* CdAs2 in I4_122: r2SCAN+rVV10 net moment 0.00 μB/formula unit